DFT results

According to DFT (r2SCAN), the lutetium gallium carbide LuGaC (No. 63) has a signed spin polarisation of the current (majority +, minority −) of 0.0 %. At the DFT (PBE) level, IrTe2 (P-3m1) shows a signed spin polarisation of the current (majority +, minority −) of 0.0 % and an average in-plane plasma frequency of 5.14 eV.